Simulation summary

Q: What does r²SCAN shifted to the HSE06 gap give for chalcopyrite silver aluminum selenide (I-42d)?
A: The refractive index at long wavelengths is 2.42, the electronic permittivity is 5.88, the refractive index at 589 nm is 2.59, the birefringence at long wavelengths is 0.055, the birefringence at 589 nm is 0.042 and the onset of direct absorption at 1 per μm is 2.50 eV.
In the lab, it shows a refractive index of 2.47 (chalcopyrite).

Task: estimate the r²SCAN+rVV10 result for Co3NbP2 (Pmn21).
Answer: net magnetic moment 0.4 μB per atom